hollandite-type KV4O8 | r2SCAN meta-GGA | ΔHf: -2.62 eV per atom